r2SCAN+rVV10 run on ordered Hg0.5Cd0.5Te(100) slab (space group #55) finished: surface ionisation energy = 5.33 eV